{"formula": "Sr4Th8Sn3Bi4Sb5", "sg": "P63mc", "xc": "r2SCAN+rVV10", "cell volume (48 atoms) [Å³]": 1684}
{"formula": "cubic HfFePb2O6", "sg": "No. 225", "xc": "r2SCAN", "unit-cell volume (40 atoms) [Å³]": 507.4}
{"formula": "tetragonal NaCoAlH5", "sg": "No. 129", "xc": "PBE", "volume of the conventional unit cell (16 atoms) [Å³]": 132.0}
{"formula": "monoclinic Sn3GeAsS2Cl", "sg": "No. 6", "xc": "LDA", "unit cell volume (8 atoms) [Å³]": 184.6}
{"formula": "orthorhombic Dy4GaSbS9", "sg": "No. 41", "xc": "AM05", "cell volume [Å³]": 2544, "number of formula units Z": 8, "volume per atom [Å³]": 21.20}
{"formula": "rhombohedral BaLa2Ir", "sg": "No. 160", "xc": "r2SCAN", "cell volume V (hexagonal axes, Z = 3) [Å³]": 489.7, "volume per atom [Å³]": 40.81}
{"formula": "tetragonal Li2TlAsSe4", "sg": "No. 121", "xc": "MS-PBEl", "unit cell volume (16 atoms) [Å³]": 426.5, "volume per atom [Å³]": 26.66}
{"formula": "trigonal Si3C", "sg": "No. 156", "xc": "PBEsol", "volume of the unit cell [Å³]": 57.73, "number of atoms in the cell": 4, "volume per atom [Å³]": 14.43}
{"formula": "orthorhombic PtAuGe8", "sg": "No. 21", "xc": "PBEsol", "volume of the unit cell (20 atoms) [Å³]": 361.4, "volume per atom [Å³]": 18.07}
{"formula": "tetragonal Sn2HfNbO6", "sg": "No. 123", "xc": "PBEsol", "conventional cell volume [Å³]": 133.9, "number of atoms in the cell": 10}
{"formula": "MgZn4O5", "sg": "Immm", "xc": "r2SCAN+D3(BJ)", "cell volume V (20 atoms) [Å³]": 190.4, "volume per atom [Å³]": 9.522}
{"formula": "NaAgC2", "sg": "P4/mmm", "xc": "HSE06", "unit-cell volume (4 atoms) [Å³]": 76.39}
{"formula": "tetragonal KSrBi", "sg": "No. 129", "xc": "MACE-MPA-0 (machine-learned potential)", "unit cell volume [Å³]": 269.1, "number of formula units Z": 2}
{"formula": "rhombohedral Sn3Ge5", "sg": "No. 160", "xc": "PBEsol", "volume of the conventional unit cell (hexagonal axes) [Å³]": 654.0, "number of formula units Z": 3}
{"formula": "tetragonal Zn3Al", "sg": "No. 139", "xc": "PET-OMAD-S (machine-learned potential)", "volume of the conventional unit cell (Z = 2) [Å³]": 117.0}
{"formula": "HfCuAg", "sg": "I4mm", "xc": "r2SCAN", "unit-cell volume (6 atoms) [Å³]": 99.83, "volume per atom [Å³]": 16.64}